Calculated properties

LaYAg2 (P4/mmm) by r2SCAN+SOC → E$_{form}$ -0.30 eV per atom
monoclinic rubidium sodium beryllium fluoride RbNa$_2$BeF$_6$ (C2/c, monoclinic) by HSE06 → theoretical lowest direct bandgap 3.60 eV
cubic intermetallic YAgZn$_2$ (Fm$\bar{3}$m, cubic) by r²SCAN → shear modulus μ 30.2 GPa, Young's modulus 80.9 GPa, Poisson's ratio σ 0.34, calculated density 7.43 g/cc, B 82.9 GPa, A^U 0.41
orthorhombic strontium iridium germanide Sr$_2$IrGe (Amm2, orthorhombic) by PBEsol (remark: without LO-TO splitting) → highest-frequency Γ mode without LO–TO splitting 253 1/cm
trigonal Sr$_3$LaAgMn$_2$O$_9$ (P321, trigonal), temperature: 300 by r2SCAN+U → four-phonon scattering fraction for heat-carrying modes at 300 K from the Boltzmann transport equation with r2SCAN+U 6.8 %, phonon mean free path at 50% cumulative lattice thermal conductivity at 300 K (BTE, r2SCAN+U) 28.0 nm
tetragonal Ca$_3$BN$_3$ (P4/mmm, tetragonal), temperature: 300 K by r²SCAN → median free path of the heat carriers 19 nm, median v$_g$ of heat-carrying phonons 3.6 km/s, median relaxation time τ of the heat carriers 5.8 ps
rhombohedral tin tungsten sulfide Sn$_{11}$WS$_{24}$ (R$\bar{3}$, rhombohedral) by HSE06+D3 → theoretical electronic band gap 1.16 eV
cubic ZrGeF$_6$ (Fm$\bar{3}$m, cubic) by r²SCAN (remark: has imaginary modes) → static k value 37.0
HgZn3Se4 (Pmn21), Li on Hg's site by HSE06 → E(0/1−) - E$_{VBM}$ 0.06 eV, E$_{CBM}$ - E(0/1−) 1.63 eV
tetragonal intermetallic Ni$_4$Rh$_5$ (I4/mmm, tetragonal) by r²SCAN → real part ε$_1$ of the complex permittivity for 633 nm light -20, imaginary part of the relative permittivity at 633 nm 31
tetragonal intermetallic CaCu$_4$Sn$_2$ (I4/mcm, tetragonal) by r²SCAN → elastic modulus c$_{11}$ 126 GPa, elastic modulus c$_{12}$ 68.3 GPa, elastic modulus c$_{13}$ 54.6 GPa, elastic modulus c$_{33}$ 218 GPa, elastic modulus c$_{44}$ 40.3 GPa, elastic modulus c$_{66}$ 12.4 GPa
triclinic ordered Ir$_2$Te$_{1.25}$S$_{1.75}$ (P1, triclinic), +1.2% equibiaxial strain in (001) by r²SCAN (remark: doubtful: the gap is so narrow that the bands may be crossed or inverted) → theoretical lowest direct bandgap 0.081 eV
W2VMo (Fm-3m) by BEEF-vdW → lowest optical-branch frequency at the BZ center (negative for an imaginary mode) 165.4 1/cm
La2Pt4GeSb3 (P-4m2) by r²SCAN → DOS at the Fermi level (SOC included) 0.42 per eV per atom
hexagonal intermetallic Hf$_6$MnGa$_2$ (P$\bar{6}$2m, hexagonal) by r²SCAN → resistivity–mean free path product along the worst axis 48.4 ×10⁻¹⁶ Ω m²
tetragonal ZnSb$_2$O$_6$ (P4$_2$/mnm, tetragonal), Li-on-Zn substitution (LiZn) by r2SCAN with HSE06 band edges (remark: further charges may be stable) → number of unpaired electrons per defect of charge 0 1, number of unpaired electrons per defect of charge -1 0.00
monoclinic C$_2$H$_9$N$_4$O$_4$As (Cc, monoclinic) by SevenNet-0+D3(BJ) (machine-learned potential) → V/N 9.4 Å³/atom
TaPd2 (Immm) by r²SCAN → lowest optical-branch frequency at the BZ center (negative for an imaginary mode) 119.0 1/cm
VSiO4 (Cmcm) by r2SCAN+U → calculated density 3.71 g/cc, energy relative to the most stable decomposition products 101 meV/atom
tetragonal intermetallic Sr$_2$Pt$_4$AgZn$_3$ (P$\bar{4}$m2, tetragonal) by r²SCAN → Sr-4d N(E$_F$) per eV per Sr atom 0.15, Pt-5d N(E$_F$) per eV per Pt atom 0.12, Ag-4d N(E$_F$) per eV per Ag atom 0.038, Zn-3d N(E$_F$) per eV per Zn atom 0.007
orthorhombic intermetallic VW$_5$Ir$_6$ (Immm, orthorhombic) by r²SCAN → V-3d N(E$_F$) per eV per V atom 0.96, W-5d N(E$_F$) per eV per W atom 0.54, Ir-5d N(E$_F$) per eV per Ir atom 0.31
Y2ZnRhO6 (P21/c) by r²SCAN → energy separation to the next valence band of the same spin 0.00 eV
tetragonal gold chloride AuCl (I4$_1$/amd, tetragonal), O-on-Cl substitution (OCl), assuming phase equilibrium with the bulk decomposition products by r2SCAN+rVV10 with HSE06 band edges → defect formation energy with E$_F$ halfway between the VBM and CBM 1.67 eV
orthorhombic intermetallic Sr$_2$AlSn$_2$ (Ibam, orthorhombic) by r²SCAN → electronic density of states at the Fermi level N(E$_F$) 0.61 per eV per atom